We ran r2SCAN meta-GGA on Cu5AuZnGa2 in Cmc2_1 and found that its energy above hull is 82 meV/atom, its cohesive energy is 3.40 eV/atom, its states at Fermi level is 0.27 per eV per atom, its unenhanced Sommerfeld coefficient is 5.85 mJ/(mol K²), its density is 9.74 g/cm³ and its formation energy with spin-orbit coupling is -0.062 eV/atom.
We ran r2SCAN+rVV10 on Ce4PAt5 in C2/m and found that its energy above hull is 0.0 meV/atom, its states at Fermi level is 0.34 per eV per atom, its unenhanced Sommerfeld coefficient is 8.0 mJ/(mol K²) and its density is 7.21 g/cm³.
When Sc3NiZn in Cmcm is calculated with r2SCAN meta-GGA, the energy above hull is 61 meV/atom, the cohesive energy is 3.95 eV/atom, the states at Fermi level is 0.70 per eV per atom, the unenhanced Sommerfeld coefficient is 8.25 mJ/(mol K²) and the density is 4.62 g/cm³.
When HfV2C2 in R-3m (+1.5% uniaxial strain along [11-20]) is calculated with PBEsol+DMFT, the electronic heat capacity coefficient γ is 6.430 mJ/(mol K²).
When Ti3Al in P63/mmc is calculated with r2SCAN meta-GGA, the entropy at 298.15 K is 97.64 J/(mol K).
When Nb2O2F3 in C2/c is calculated with r2SCAN meta-GGA, the isochoric heat capacity (50 K) is 16.8 J/(mol K), the isochoric heat capacity (100 K) is 56.7 J/(mol K), the isochoric heat capacity (200 K) is 114.1 J/(mol K), the isochoric heat capacity (298 K) is 140.0 J/(mol K), the isochoric heat capacity (600 K) is 164.5 J/(mol K) and the isochoric heat capacity (1000 K) is 170.8 J/(mol K).
We ran r2SCAN meta-GGA on BiInTe2 in R-3m and found that its lowest optical phonon at the zone centre (negative if imaginary) is 38.99 cm⁻¹, its mean linear thermal expansion coefficient at 300 K is 24.61 10⁻⁶/K, its mean Grüneisen parameter at 300 K is 1.959, its heat capacity at constant pressure at 300 K is 103.00 J/(mol K) and its entropy at 298.15 K is 213.64 J/(mol K).
When CaScSe2 in P4/mmm is calculated with PET-OMAD-S (machine-learned potential), the lowest optical phonon at the zone centre (negative if imaginary) is 86.36 cm⁻¹, the mean linear thermal expansion coefficient at 300 K is 16.62 10⁻⁶/K, the thermal expansion coefficient across the c axis at 300 K is 16.54 10⁻⁶/K, the thermal expansion coefficient along the c axis at 300 K is 16.79 10⁻⁶/K, the mean Grüneisen parameter at 300 K is 1.946 and the heat capacity at constant pressure at 300 K is 97.08 J/(mol K).
When Fe2Co2Al3Si in P4/mmm (P4/mmm order with 8% unlike pairs) is calculated with PBEsol+DMFT, the electronic heat capacity coefficient γ is 20.408 mJ/(mol K²).
In the lab, DyH3 (hexagonal, P-3c1) shows a density of 7.1 g/cm³ (298 K). When hexagonal dysprosium(III) hydride (DyH3) is calculated with r2SCAN meta-GGA, the energy above hull is 0.0 meV/atom, the states at Fermi level is 0.005 per eV per atom, the unenhanced Sommerfeld coefficient is 0.044 mJ/(mol K²) and the density is 7.26 g/cm³.
When TiAl5 in P6_322 is calculated with PBEsol+DMFT, the electronic heat capacity coefficient γ is 15.768 mJ/(mol K²).
When MgRhCuAu in Pmmm is calculated with r2SCAN meta-GGA, the energy above hull is 15 meV/atom, the cohesive energy is 3.93 eV/atom, the states at Fermi level is 0.57 per eV per atom, the unenhanced Sommerfeld coefficient is 5.40 mJ/(mol K²), the density is 11.04 g/cm³ and the formation energy with spin-orbit coupling is -0.323 eV/atom.